Computed values

Formula  Space group  System  Functional  Remark  Lattice thermal conductivity in its best direction at 300 K by the Boltzmann equation in r2SCAN+U [W/(m K)]  Mean lattice thermal conductivity with one isotope of each element at 300 K by the Boltzmann equation in r2SCAN+U [W/(m K)]  Lattice thermal conductivity along a at 300 K by the Boltzmann equation in r2SCAN+U [W/(m K)]  Lattice thermal conductivity along b at 300 K by the Boltzmann equation in r2SCAN+U [W/(m K)]  Lattice thermal conductivity along c at 300 K by the Boltzmann equation in r2SCAN+U [W/(m K)]
monoclinic nickel(II) dichromate  No. 4  temperature: 300  r²SCAN+U  without scattering by spins  2.22  1.70  1.95  1.38  1.96